r2SCAN+rVV10 run on orthorhombic Cs2S2TeTi [Cmcm, orthorhombic] finished: number of 5p electrons per tellurium atom in filled states = 4.9, Te 5p-band center vs. VBM (occupied states) = -0.98 eV, number of 3p electrons per sulfur atom in filled states = 4.9, S 3p-band center vs. VBM (occupied states) = -2.20 eV
r2SCAN run on rhombohedral AsCdKO4 [R-3, rhombohedral] finished: number of 3p electrons per potassium atom in filled states = 6.0, K 3p-band center vs. VBM (occupied states) = -11.23 eV, number of 4d electrons per cadmium atom in filled states = 9.9, Cd 4d-band center vs. VBM (occupied states) = -6.08 eV, number of 4s electrons per arsenic atom in filled states = 0.5, As 4s-band center vs. VBM (occupied states) = -7.98 eV
r2SCAN run on Rb2KRuOF5 [I4mm] finished: number of 2p electrons per oxygen atom in filled states = 4.8, O 2p-band center vs. VBM (occupied states) = -3.32 eV, number of 2p electrons per fluorine atom in filled states = 5.7, F 2p-band center vs. VBM (occupied states) = -4.83 eV
r2SCAN+rVV10 run on monoclinic Ba2PbS6U [C2/m, monoclinic] finished: number of 5p electrons per barium atom in filled states = 6.0, Ba 5p-band center vs. VBM (occupied states) = -12.60 eV, number of 6s electrons per lead atom in filled states = 1.9, Pb 6s-band center vs. VBM (occupied states) = -6.73 eV, number of 6p electrons per lead atom in filled states = 1.6, number of 6d electrons per uranium atom in filled states = 3.0
r2SCAN+U run on monoclinic NaO5PU [C2/c, monoclinic] finished: number of 6d electrons per uranium atom in filled states = 1.4, U 6d-band center vs. VBM (occupied states) = -5.36 eV, number of 5f electrons per uranium atom in filled states = 2.8, U 5f-band center vs. VBM (occupied states) = -0.98 eV, number of 3p electrons per phosphorus atom in filled states = 1.0, P 3p-band center vs. VBM (occupied states) = -7.22 eV
r2SCAN run on rhombohedral Ni8SbSc3 [R3m, rhombohedral] finished: number of 3d electrons per scandium atom in filled states = 2.0, centre of gravity of the occupied Sc 3d states with respect to the Fermi energy = -2.41 eV, number of 3d electrons per nickel atom in filled states = 8.9, centre of gravity of the occupied Ni 3d states with respect to the Fermi energy = -2.01 eV, number of 5s electrons per antimony atom in filled states = 1.6, centre of gravity of the occupied Sb 5s states with respect to the Fermi energy = -10.51 eV
r2SCAN+U run on triclinic Bi4Fe3MnO12 [P1, triclinic] finished: number of 6s electrons per bismuth atom in filled states = 1.8, Bi 6s-band center vs. VBM (occupied states) = -8.78 eV, number of 6p electrons per bismuth atom in filled states = 1.3, Bi 6p-band center vs. VBM (occupied states) = -4.02 eV, number of 3d electrons per manganese atom in filled states = 4.9, Mn 3d-band center vs. VBM (occupied states) = -3.52 eV
r2SCAN run on tetragonal MnSi2Zr2 [P4/mbm, tetragonal] finished: number of 4d electrons per zirconium atom in filled states = 3.3, centre of gravity of the occupied Zr 4d states with respect to the Fermi energy = -2.19 eV, number of 3d electrons per manganese atom in filled states = 5.6, centre of gravity of the occupied Mn 3d states with respect to the Fermi energy = -2.48 eV, number of 3p electrons per silicon atom in filled states = 3.0, centre of gravity of the occupied Si 3p states with respect to the Fermi energy = -3.32 eV
r2SCAN run on monoclinic As3GaO9 [Cc, monoclinic] finished: number of 4s electrons per gallium atom in filled states = 0.5, Ga 4s-band center vs. VBM (occupied states) = -6.72 eV, number of 4p electrons per gallium atom in filled states = 0.8, Ga 4p-band center vs. VBM (occupied states) = -4.50 eV, number of 4s electrons per arsenic atom in filled states = 0.5, As 4s-band center vs. VBM (occupied states) = -9.05 eV
r2SCAN run on NdZnIn [P63/mmc] finished: number of 5d electrons per neodymium atom in filled states = 2.3, centre of gravity of the occupied Nd 5d states with respect to the Fermi energy = -1.77 eV, number of 3d electrons per zinc atom in filled states = 9.9, centre of gravity of the occupied Zn 3d states with respect to the Fermi energy = -7.30 eV, number of 5s electrons per indium atom in filled states = 1.3, centre of gravity of the occupied In 5s states with respect to the Fermi energy = -5.72 eV
r2SCAN run on tetragonal Cu2Pt9Ta [P4/mmm, tetragonal] finished: number of 5d electrons per tantalum atom in filled states = 3.8, centre of gravity of the occupied Ta 5d states with respect to the Fermi energy = -4.14 eV, number of 5d electrons per platinum atom in filled states = 8.9, centre of gravity of the occupied Pt 5d states with respect to the Fermi energy = -3.62 eV, number of 3d electrons per copper atom in filled states = 9.7, centre of gravity of the occupied Cu 3d states with respect to the Fermi energy = -2.16 eV
r2SCAN+rVV10 run on monoclinic CrP2Se7Tl [C2, monoclinic] finished: number of 6s electrons per thallium atom in filled states = 2.0, Tl 6s-band center vs. VBM (occupied states) = -4.60 eV, number of 6p electrons per thallium atom in filled states = 0.8, number of 3d electrons per chromium atom in filled states = 4.7, Cr 3d-band center vs. VBM (occupied states) = -1.82 eV, number of 3p electrons per phosphorus atom in filled states = 3.0
r2SCAN run on Y6Ni2In [Immm] finished: number of 4d electrons per yttrium atom in filled states = 2.0, centre of gravity of the occupied Y 4d states with respect to the Fermi energy = -1.45 eV, number of 3d electrons per nickel atom in filled states = 8.9, centre of gravity of the occupied Ni 3d states with respect to the Fermi energy = -2.01 eV, number of 5s electrons per indium atom in filled states = 1.2, centre of gravity of the occupied In 5s states with respect to the Fermi energy = -5.76 eV
r2SCAN run on orthorhombic CrPd2 [Pnma, orthorhombic] finished: number of 3d electrons per chromium atom in filled states = 4.8, centre of gravity of the occupied Cr 3d states with respect to the Fermi energy = -1.82 eV, number of 4d electrons per palladium atom in filled states = 9.3, centre of gravity of the occupied Pd 4d states with respect to the Fermi energy = -2.97 eV
r2SCAN run on orthorhombic CaZn5 [Pnma, orthorhombic] finished: number of 3d electrons per zinc atom in filled states = 10, centre of gravity of the occupied Zn 3d states with respect to the Fermi energy = -7.57 eV
r2SCAN run on orthorhombic Sn2Th [Cmcm, orthorhombic] finished: number of 6d electrons per thorium atom in filled states = 3.0, centre of gravity of the occupied Th 6d states with respect to the Fermi energy = -2.34 eV, number of 5f electrons per thorium atom in filled states = 0.4, centre of gravity of the occupied Th 5f states with respect to the Fermi energy = -1.47 eV, number of 5s electrons per tin atom in filled states = 1.4, centre of gravity of the occupied Sn 5s states with respect to the Fermi energy = -7.23 eV
r2SCAN+rVV10 run on SnBiP [C2/m] finished: number of 6p electrons per bismuth atom in filled states = 3.1, centre of gravity of the occupied Bi 6p states with respect to the Fermi energy = -2.73 eV, number of 3p electrons per phosphorus atom in filled states = 3.4, centre of gravity of the occupied P 3p states with respect to the Fermi energy = -4.88 eV
r2SCAN run on orthorhombic O3PtSr2 [Immm, orthorhombic] finished: number of 5d electrons per platinum atom in filled states = 8.3, Pt 5d-band center vs. VBM (occupied states) = -3.02 eV, number of 2p electrons per oxygen atom in filled states = 5.2, O 2p-band center vs. VBM (occupied states) = -3.53 eV
r2SCAN run on LaScZn [P4/nmm] finished: number of 3d electrons per zinc atom in filled states = 9.9, centre of gravity of the occupied Zn 3d states with respect to the Fermi energy = -7.23 eV
r2SCAN+rVV10 run on Na3La2NpSe6 [C2/m] finished: number of 5d electrons per lanthanum atom in filled states = 1.8, number of 4f electrons per lanthanum atom in filled states = 0.2, La 4f-band center vs. VBM (occupied states) = -1.78 eV, number of 6d electrons per neptunium atom in filled states = 1.9, number of 5f electrons per neptunium atom in filled states = 4.2, Np 5f-band center vs. VBM (occupied states) = -0.28 eV
r2SCAN+U run on BaCuCm2O5 [P4/mbm] finished: number of 5p electrons per barium atom in filled states = 5.9, Ba 5p-band center vs. VBM (occupied states) = -11.80 eV, number of 3d electrons per copper atom in filled states = 9.2, Cu 3d-band center vs. VBM (occupied states) = -4.26 eV, Cm 6d electron count per atom (filled states) = 1.3, centre of the filled Cm 6d band with respect to the valence band maximum = -3.23 eV
r2SCAN run on Ba3VO6 [Cmc21] finished: number of 5p electrons per barium atom in filled states = 5.9, Ba 5p-band center vs. VBM (occupied states) = -10.55 eV, number of 3d electrons per vanadium atom in filled states = 3.0, V 3d-band center vs. VBM (occupied states) = -3.55 eV, number of 2p electrons per oxygen atom in filled states = 5.1, O 2p-band center vs. VBM (occupied states) = -2.01 eV
r2SCAN run on monoclinic CuSSe2Y4 [P2/m, monoclinic] finished: number of 3p electrons per sulfur atom in filled states = 4.7, centre of gravity of the occupied S 3p states with respect to the Fermi energy = -5.09 eV
r2SCAN run on monoclinic C2NO3Zr6 [C2/m, monoclinic] finished: number of 2p electrons per nitrogen atom in filled states = 4.1, centre of gravity of the occupied N 2p states with respect to the Fermi energy = -5.59 eV